formula & space group & system & functional & remark & result \\
\hline
ZnWO4 & P2/c & holes & HSE06 + spin-orbit coupling & - & Seebeck coefficient S at T = 300 K and doping concentration 1e+18 cm⁻³ 744 μV K⁻¹; Seebeck coefficient S at T = 300 K and doping concentration 1e+19 cm⁻³ 546 μV K⁻¹; Seebeck coefficient S at T = 300 K and doping concentration 1e+20 cm⁻³ 349 μV K⁻¹; Seebeck coefficient S at T = 300 K and doping concentration 1e+21 cm⁻³ 162 μV K⁻¹ \\
Hg(OH)F (mercury(II) hydroxide fluoride) & P2₁2₁2₁ & holes & r2SCAN + spin-orbit coupling & - & Seebeck coefficient S at T = 300 K and doping concentration 1e+18 cm⁻³ 640 μV K⁻¹; Seebeck coefficient S at T = 300 K and doping concentration 1e+19 cm⁻³ 444 μV K⁻¹; Seebeck coefficient S at T = 300 K and doping concentration 1e+20 cm⁻³ 259 μV K⁻¹; Seebeck coefficient S at T = 300 K and doping concentration 1e+21 cm⁻³ 112 μV K⁻¹ \\
ScNbNi₂Sn₂ intermetallic & R3m & holes & HSE06 + spin-orbit coupling & - & Seebeck coefficient S at T = 300 K and doping concentration 1e+18 cm⁻³ 602 μV K⁻¹; Seebeck coefficient S at T = 300 K and doping concentration 1e+19 cm⁻³ 404 μV K⁻¹; Seebeck coefficient S at T = 300 K and doping concentration 1e+20 cm⁻³ 214 μV K⁻¹; Seebeck coefficient S at T = 300 K and doping concentration 1e+21 cm⁻³ 69 μV K⁻¹ \\
SnHgCu₂SeS₃ & Cm & holes & HSE06 + spin-orbit coupling & - & Seebeck coefficient S at T = 300 K and doping concentration 1e+18 cm⁻³ 525 μV K⁻¹; Seebeck coefficient S at T = 300 K and doping concentration 1e+19 cm⁻³ 332 μV K⁻¹; Seebeck coefficient S at T = 300 K and doping concentration 1e+20 cm⁻³ 168 μV K⁻¹; Seebeck coefficient S at T = 300 K and doping concentration 1e+21 cm⁻³ 60 μV K⁻¹ \\
Ga₅P₃Se₃ & Pmm2 & holes & HSE06 + spin-orbit coupling & - & Seebeck coefficient S at T = 300 K and doping concentration 1e+18 cm⁻³ 520 μV K⁻¹; Seebeck coefficient S at T = 300 K and doping concentration 1e+19 cm⁻³ 322 μV K⁻¹; Seebeck coefficient S at T = 300 K and doping concentration 1e+20 cm⁻³ 130 μV K⁻¹; Seebeck coefficient S at T = 300 K and doping concentration 1e+21 cm⁻³ 24 μV K⁻¹ \\
Y₂GeNbN₅ & Cmc2₁ & CB electrons & r2SCAN + spin-orbit coupling & The undoped crystal's own electrons and holes change the coefficient by 10 μV/K or more up to 10¹⁸ per cm³ at 600 K and up to 10¹⁹ at 900 K, and the second set's often at heavier doping and lower temperature too. Those values hang on the gap, and on giving electrons and holes the same relaxation time. r2SCAN usually makes a gap too narrow. HSE06 gives these bands a gap of 1.09 eV & Seebeck coefficient S at T = 300 K and doping concentration 1e+18 cm⁻³ -427 μV K⁻¹; Seebeck coefficient S at T = 300 K and doping concentration 1e+19 cm⁻³ -235 μV K⁻¹; Seebeck coefficient S at T = 300 K and doping concentration 1e+20 cm⁻³ -85 μV K⁻¹; Seebeck coefficient S at T = 300 K and doping concentration 1e+21 cm⁻³ -19 μV K⁻¹ \\
orthorhombic lanthanum indate & - & holes & r2SCAN + spin-orbit coupling & - & Seebeck coefficient S at T = 300 K and doping concentration 1e+18 cm⁻³ 577 μV K⁻¹; Seebeck coefficient S at T = 300 K and doping concentration 1e+19 cm⁻³ 381 μV K⁻¹; Seebeck coefficient S at T = 300 K and doping concentration 1e+20 cm⁻³ 206 μV K⁻¹; Seebeck coefficient S at T = 300 K and doping concentration 1e+21 cm⁻³ 122 μV K⁻¹ \\
Mg2ZnTe3 & Cc & electrons & r2SCAN + spin-orbit coupling & - & Seebeck coefficient S at T = 300 K and doping concentration 1e+18 cm⁻³ -276 μV K⁻¹; Seebeck coefficient S at T = 300 K and doping concentration 1e+19 cm⁻³ -108 μV K⁻¹; Seebeck coefficient S at T = 300 K and doping concentration 1e+20 cm⁻³ -58 μV K⁻¹; Seebeck coefficient S at T = 300 K and doping concentration 1e+21 cm⁻³ -54 μV K⁻¹ \\
1T-PtSe2 & P-3m1 & electrons & HSE06 + spin-orbit coupling & - & Seebeck coefficient S at T = 300 K and doping concentration 1e+18 cm⁻³ -105 μV K⁻¹; Seebeck coefficient S at T = 300 K and doping concentration 1e+19 cm⁻³ -147 μV K⁻¹; Seebeck coefficient S at T = 300 K and doping concentration 1e+20 cm⁻³ -120 μV K⁻¹; Seebeck coefficient S at T = 300 K and doping concentration 1e+21 cm⁻³ -79 μV K⁻¹ \\
ordered SbTe₀.₅S₂.₅ & Cmcm & CB electrons & HSE06 + spin-orbit coupling & - & Seebeck coefficient S at T = 300 K and doping concentration 1e+18 cm⁻³ -456 μV K⁻¹; Seebeck coefficient S at T = 300 K and doping concentration 1e+19 cm⁻³ -261 μV K⁻¹; Seebeck coefficient S at T = 300 K and doping concentration 1e+20 cm⁻³ -85 μV K⁻¹; Seebeck coefficient S at T = 300 K and doping concentration 1e+21 cm⁻³ -6 μV K⁻¹ \\
gallium aluminum telluride Ga₂AlTe₃ & C2/m & holes & r2SCAN + spin-orbit coupling & - & Seebeck coefficient S at T = 300 K and doping concentration 1e+18 cm⁻³ 500 μV K⁻¹; Seebeck coefficient S at T = 300 K and doping concentration 1e+19 cm⁻³ 305 μV K⁻¹; Seebeck coefficient S at T = 300 K and doping concentration 1e+20 cm⁻³ 127 μV K⁻¹; Seebeck coefficient S at T = 300 K and doping concentration 1e+21 cm⁻³ 27 μV K⁻¹ \\
Sr2IrNbO6 & C2/m & holes & r2SCAN + spin-orbit coupling & The undoped crystal's own electrons and holes change the coefficient by 10 μV/K or more up to 10¹⁸ per cm³ at 900 K, and the second set's often at heavier doping and lower temperature too. Those values hang on the gap, and on giving electrons and holes the same relaxation time. r2SCAN usually makes a gap too narrow. HSE06 gives these bands a gap of 2.55 eV & Seebeck coefficient S at T = 300 K and doping concentration 1e+18 cm⁻³ 736 μV K⁻¹; Seebeck coefficient S at T = 300 K and doping concentration 1e+19 cm⁻³ 538 μV K⁻¹; Seebeck coefficient S at T = 300 K and doping concentration 1e+20 cm⁻³ 341 μV K⁻¹; Seebeck coefficient S at T = 300 K and doping concentration 1e+21 cm⁻³ 157 μV K⁻¹ \\
scandium ruthenium phosphide ScRuP & P6̄2m & holes & r2SCAN + spin-orbit coupling & The undoped crystal's own electrons and holes change the coefficient by 10 μV/K or more up to 10²¹ per cm³ at 300 K, up to 10²¹ at 600 K and up to 10²¹ at 900 K, and the second set's often at heavier doping and lower temperature too. Those values, of which some even have their sign reversed, hang on the overlap, and on giving electrons and holes the same relaxation time. r2SCAN can close a real gap. HSE06 gives these bands no gap & Seebeck coefficient S at T = 300 K and doping concentration 1e+18 cm⁻³ -1 μV K⁻¹; Seebeck coefficient S at T = 300 K and doping concentration 1e+19 cm⁻³ -1 μV K⁻¹; Seebeck coefficient S at T = 300 K and doping concentration 1e+20 cm⁻³ -1 μV K⁻¹; Seebeck coefficient S at T = 300 K and doping concentration 1e+21 cm⁻³ -2 μV K⁻¹ \\
CaAg2Te2 & P-3m1 & electrons & r2SCAN + spin-orbit coupling & - & Seebeck coefficient S at T = 300 K and doping concentration 1e+18 cm⁻³ -260 μV K⁻¹; Seebeck coefficient S at T = 300 K and doping concentration 1e+19 cm⁻³ -100 μV K⁻¹; Seebeck coefficient S at T = 300 K and doping concentration 1e+20 cm⁻³ -30 μV K⁻¹ \\
ordered CdTe₀.₅S₀.₅ & I4̄2d & CB electrons & r2SCAN + spin-orbit coupling & - & Seebeck coefficient S at T = 300 K and doping concentration 1e+18 cm⁻³ -224 μV K⁻¹; Seebeck coefficient S at T = 300 K and doping concentration 1e+19 cm⁻³ -77 μV K⁻¹; Seebeck coefficient S at T = 300 K and doping concentration 1e+20 cm⁻³ -22 μV K⁻¹ \\
Sr₂CeO₄ (distrontium cerate) & Pbam & CB electrons & HSE06 + spin-orbit coupling & The electrons are so heavy that they may hop rather than move in bands, which the calculation assumes & Seebeck coefficient S at T = 300 K and doping concentration 1e+18 cm⁻³ -760 μV K⁻¹; Seebeck coefficient S at T = 300 K and doping concentration 1e+19 cm⁻³ -562 μV K⁻¹; Seebeck coefficient S at T = 300 K and doping concentration 1e+20 cm⁻³ -364 μV K⁻¹; Seebeck coefficient S at T = 300 K and doping concentration 1e+21 cm⁻³ -170 μV K⁻¹ \\
La₂TeO₆ (lanthanum orthotellurate) & P2₁2₁2₁ & holes & HSE06 + spin-orbit coupling & The holes are so heavy that they may hop rather than move in bands, which the calculation assumes & Seebeck coefficient S at T = 300 K and doping concentration 1e+18 cm⁻³ 761 μV K⁻¹; Seebeck coefficient S at T = 300 K and doping concentration 1e+19 cm⁻³ 563 μV K⁻¹; Seebeck coefficient S at T = 300 K and doping concentration 1e+20 cm⁻³ 364 μV K⁻¹; Seebeck coefficient S at T = 300 K and doping concentration 1e+21 cm⁻³ 162 μV K⁻¹ \\
copper hafnium telluride Cu₂HfTe₃ & C2/m & CB electrons & HSE06 + spin-orbit coupling & - & Seebeck coefficient S at T = 300 K and doping concentration 1e+18 cm⁻³ -510 μV K⁻¹; Seebeck coefficient S at T = 300 K and doping concentration 1e+19 cm⁻³ -312 μV K⁻¹; Seebeck coefficient S at T = 300 K and doping concentration 1e+20 cm⁻³ -128 μV K⁻¹ \\
Mg2ZrSnO6 & R3 & holes & HSE06 + spin-orbit coupling & - & Seebeck coefficient S at T = 300 K and doping concentration 1e+18 cm⁻³ 819 μV K⁻¹; Seebeck coefficient S at T = 300 K and doping concentration 1e+19 cm⁻³ 620 μV K⁻¹; Seebeck coefficient S at T = 300 K and doping concentration 1e+20 cm⁻³ 422 μV K⁻¹; Seebeck coefficient S at T = 300 K and doping concentration 1e+21 cm⁻³ 227 μV K⁻¹ \\
BaSe2S & P-421m & holes & r2SCAN + spin-orbit coupling & The undoped crystal's own electrons and holes change the coefficient by 10 μV/K or more up to 10¹⁸ per cm³ at 900 K, and the second set's often at heavier doping and lower temperature too. Those values hang on the gap, and on giving electrons and holes the same relaxation time. r2SCAN usually makes a gap too narrow. HSE06 gives these bands a gap of 1.86 eV & Seebeck coefficient S at T = 300 K and doping concentration 1e+18 cm⁻³ 581 μV K⁻¹; Seebeck coefficient S at T = 300 K and doping concentration 1e+19 cm⁻³ 388 μV K⁻¹; Seebeck coefficient S at T = 300 K and doping concentration 1e+20 cm⁻³ 228 μV K⁻¹; Seebeck coefficient S at T = 300 K and doping concentration 1e+21 cm⁻³ 136 μV K⁻¹ \\
yttrium silver selenide YAg₃Se₃ & R3̄ & holes & r2SCAN + spin-orbit coupling & The undoped crystal's own electrons and holes change the coefficient by 10 μV/K or more up to 10¹⁸ per cm³ at 900 K, and the second set's often at heavier doping and lower temperature too. Those values hang on the gap, and on giving electrons and holes the same relaxation time. r2SCAN usually makes a gap too narrow. HSE06 gives these bands a gap of 1.49 eV & Seebeck coefficient S at T = 300 K and doping concentration 1e+18 cm⁻³ 499 μV K⁻¹; Seebeck coefficient S at T = 300 K and doping concentration 1e+19 cm⁻³ 316 μV K⁻¹; Seebeck coefficient S at T = 300 K and doping concentration 1e+20 cm⁻³ 178 μV K⁻¹; Seebeck coefficient S at T = 300 K and doping concentration 1e+21 cm⁻³ 54 μV K⁻¹ \\
AgIn(SO4)2 & C2/m & electrons & r2SCAN + spin-orbit coupling & - & Seebeck coefficient S at T = 300 K and doping concentration 1e+18 cm⁻³ -403 μV K⁻¹; Seebeck coefficient S at T = 300 K and doping concentration 1e+19 cm⁻³ -213 μV K⁻¹; Seebeck coefficient S at T = 300 K and doping concentration 1e+20 cm⁻³ -68 μV K⁻¹ \\
V₂O₅ (vanadium pentoxide) & C2/m & CB electrons & HSE06 + spin-orbit coupling & - & Seebeck coefficient S at T = 300 K and doping concentration 1e+18 cm⁻³ -638 μV K⁻¹; Seebeck coefficient S at T = 300 K and doping concentration 1e+19 cm⁻³ -441 μV K⁻¹; Seebeck coefficient S at T = 300 K and doping concentration 1e+20 cm⁻³ -248 μV K⁻¹; Seebeck coefficient S at T = 300 K and doping concentration 1e+21 cm⁻³ -93 μV K⁻¹ \\
RbAu(SO4)2 & P-1 & electrons & r2SCAN + spin-orbit coupling & The electrons are so heavy that they may hop rather than move in bands, which the calculation assumes & Seebeck coefficient S at T = 300 K and doping concentration 1e+18 cm⁻³ -791 μV K⁻¹; Seebeck coefficient S at T = 300 K and doping concentration 1e+19 cm⁻³ -592 μV K⁻¹; Seebeck coefficient S at T = 300 K and doping concentration 1e+20 cm⁻³ -394 μV K⁻¹; Seebeck coefficient S at T = 300 K and doping concentration 1e+21 cm⁻³ -193 μV K⁻¹ \\
Mo₃Te₂Se₂S₂ & P3m1 & holes & HSE06 + spin-orbit coupling & - & Seebeck coefficient S at T = 300 K and doping concentration 1e+18 cm⁻³ 22 μV K⁻¹; Seebeck coefficient S at T = 300 K and doping concentration 1e+19 cm⁻³ 22 μV K⁻¹; Seebeck coefficient S at T = 300 K and doping concentration 1e+20 cm⁻³ 20 μV K⁻¹; Seebeck coefficient S at T = 300 K and doping concentration 1e+21 cm⁻³ 15 μV K⁻¹ \\
barium aluminum silicide BaAl₂Si₂ & Pnma & holes & r2SCAN + spin-orbit coupling & The undoped crystal's own electrons and holes change the coefficient by 10 μV/K or more up to 10²⁰ per cm³ at 300 K, up to 10²⁰ at 600 K and up to 10²¹ at 900 K, and the second set's often at heavier doping and lower temperature too. Those values, of which some even have their sign reversed, hang on the overlap, and on giving electrons and holes the same relaxation time. r2SCAN can close a real gap. HSE06 gives these bands no gap & Seebeck coefficient S at T = 300 K and doping concentration 1e+18 cm⁻³ 4 μV K⁻¹; Seebeck coefficient S at T = 300 K and doping concentration 1e+19 cm⁻³ 5 μV K⁻¹; Seebeck coefficient S at T = 300 K and doping concentration 1e+20 cm⁻³ 8 μV K⁻¹; Seebeck coefficient S at T = 300 K and doping concentration 1e+21 cm⁻³ 27 μV K⁻¹ \\
r-boron nitride & R3m & holes & r2SCAN + spin-orbit coupling & - & Seebeck coefficient S at T = 300 K and doping concentration 1e+18 cm⁻³ 698 μV K⁻¹; Seebeck coefficient S at T = 300 K and doping concentration 1e+19 cm⁻³ 500 μV K⁻¹; Seebeck coefficient S at T = 300 K and doping concentration 1e+20 cm⁻³ 302 μV K⁻¹; Seebeck coefficient S at T = 300 K and doping concentration 1e+21 cm⁻³ 110 μV K⁻¹ \\
C₅H₄Cl₂Cu₃N₃ & P2₁/m & holes & r2SCAN + spin-orbit coupling & The undoped crystal's own electrons and holes change the coefficient by 10 μV/K or more up to 10¹⁸ per cm³ at 600 K and up to 10²⁰ at 900 K, and the second set's often at heavier doping and lower temperature too. Those values, of which some even have their sign reversed, hang on the gap, and on giving electrons and holes the same relaxation time. r2SCAN usually makes a gap too narrow. HSE06 gives these bands a gap of 2.11 eV; The holes are so heavy that they may hop rather than move in bands, which the calculation assumes & Seebeck coefficient S at T = 300 K and doping concentration 1e+18 cm⁻³ 768 μV K⁻¹; Seebeck coefficient S at T = 300 K and doping concentration 1e+19 cm⁻³ 569 μV K⁻¹; Seebeck coefficient S at T = 300 K and doping concentration 1e+20 cm⁻³ 371 μV K⁻¹; Seebeck coefficient S at T = 300 K and doping concentration 1e+21 cm⁻³ 169 μV K⁻¹ \\
In₂CuAsS₂ & I4̄m2 & holes & r2SCAN + spin-orbit coupling & The undoped crystal's own electrons and holes change the coefficient by 10 μV/K or more up to 10¹⁹ per cm³ at 300 K, up to 10²⁰ at 600 K and up to 10²⁰ at 900 K, and the second set's often at heavier doping and lower temperature too. Those values, of which some even have their sign reversed, hang on the overlap, and on giving electrons and holes the same relaxation time. r2SCAN can close a real gap & Seebeck coefficient S at T = 300 K and doping concentration 1e+20 cm⁻³ 166 μV K⁻¹; Seebeck coefficient S at T = 300 K and doping concentration 1e+21 cm⁻³ 80 μV K⁻¹ \\
SrSiN2 & P21/c & electrons & HSE06 + spin-orbit coupling & - & Seebeck coefficient S at T = 300 K and doping concentration 1e+18 cm⁻³ -385 μV K⁻¹; Seebeck coefficient S at T = 300 K and doping concentration 1e+19 cm⁻³ -197 μV K⁻¹; Seebeck coefficient S at T = 300 K and doping concentration 1e+20 cm⁻³ -67 μV K⁻¹; Seebeck coefficient S at T = 300 K and doping concentration 1e+21 cm⁻³ -43 μV K⁻¹ \\
ordered Sr₀.₇₅Ca₀.₂₅O & Pm3̄m & holes & r2SCAN + spin-orbit coupling & - & Seebeck coefficient S at T = 300 K and doping concentration 1e+18 cm⁻³ 693 μV K⁻¹; Seebeck coefficient S at T = 300 K and doping concentration 1e+19 cm⁻³ 496 μV K⁻¹; Seebeck coefficient S at T = 300 K and doping concentration 1e+20 cm⁻³ 307 μV K⁻¹; Seebeck coefficient S at T = 300 K and doping concentration 1e+21 cm⁻³ 156 μV K⁻¹ \\
barium calcium indium oxide Ba₂CaIn₂O₆ & I4/mmm & CB electrons & r2SCAN + spin-orbit coupling & - & Seebeck coefficient S at T = 300 K and doping concentration 1e+18 cm⁻³ -366 μV K⁻¹; Seebeck coefficient S at T = 300 K and doping concentration 1e+19 cm⁻³ -180 μV K⁻¹; Seebeck coefficient S at T = 300 K and doping concentration 1e+20 cm⁻³ -59 μV K⁻¹ \\